Calculated properties

LaMg₂In₃ [P6₃/mmc, no. 194] | r2SCAN | states at the Fermi level per eV per atom of its element (La 5d) 0.84 | states at the Fermi level per eV per atom of its element (La 4f) 0.11 | states at the Fermi level per eV per atom of its element (In 5s) 0.090 | states at the Fermi level per eV per atom of its element (In 5p) 0.45
CsPdC₂N₂Br [I4/mmm, no. 139], at 4 GPa | HSE06 | volume 22.1 Å³ per atom
Y₃Pd₂Ga [P4/mmm, no. 123], Ti at the Y position (8-fold site), 1 in 12 | r2SCAN | density of states within about 0.4 eV of the Fermi level 0.618 states/eV per atom
Mo₃B₂ [P4/mbm, no. 127] | r2SCAN | magnetic moment 0.00 μB per atom
MoAl5 [P6322], Ir substituting for Al (site 2 of 3), 1 in 40 | r2SCAN | lattice constant a 4.865 Å | lattice constant c 8.835 Å | mean distance from the doped site to its 12 nearest neighbours 2.740 Å | change in volume per atom -0.290 %
Fe2RhAu [P4/mmm] | r2SCAN | reflectance (450 nm) 56 % | reflectance (550 nm) 61 % | reflectance (633 nm) 67 % | reflectance (650 nm) 67 %
Ra₂SrOsO₆ [I4/m, no. 87] | HSE06 | calculated least direct gap 1.11 eV
MgTi₃Ta₂C₆ [C2/m, no. 12] | r2SCAN | volume 10.7 Å³ per atom
Rb2NaNbS4 [P-1] | r2SCAN+rVV10 | electrons per atom (filled shells, Rb 4p) 6.0 | band centre from the valence band top (filled shells, Rb 4p) -10.04 eV | electrons per atom (filled shells, Nb 4d) 3.9 | electrons per atom (filled shells, S 3p) 4.8 | band centre from the valence band top (filled shells, S 3p) -1.57 eV
BaSi₄O₉ [P6̄c2, no. 188] | G0W0@r2SCAN | calculated band gap by G0W0 7.65 eV
BiSb₇Te₁₂ [C2/m, no. 12] | r2SCAN+rVV10 and r2SCAN | hole Frohlich coupling 0.181 | hole polaron binding 2.8 meV | hole polaron mass 0.092 m_e | mean longitudinal polar phonon 15 meV
BaSiAs₂ [I4̄2d, no. 122], at 300 K | r2SCAN+rVV10 | cubic forces at classical thermal displacements percent of harmonic 19 | four phonon percent of heat carrying phonons scattering 10 | tunnelling percent of conductivity 6